Calculated properties

With PBEsol+DMFT, we obtain for NbS2 (space group R-3m) an electronic specific heat coefficient of 5.340 mJ/(mol K²). Experimentally, NbS2 (2H, P63/mmc) has a Sommerfeld coefficient of 18 mJ/(mol K²) (approximate value).